Calculated properties

rhombohedral rubidium barium osmium oxide RbBa2Os3O12 in R-3m, rhombohedral; DFT-r2SCAN; magnetic transition temperature from mean-field theory (MFT): 85 K; Weiss temperature θ_W: 85 K
monoclinic strontium manganese nitride Sr2MnN2 in C2/m, monoclinic; DFT-r2SCAN; magnetic transition temperature from mean-field theory (MFT): 930 K; Weiss temperature θ_W: -962 K
Sc6ZnAs2 in P-62m; DFT-r2SCAN; magnetic transition temperature from mean-field theory (MFT): 1110 K; Weiss temperature θ_W: 1090 K; magnon energy bandwidth: 1040 meV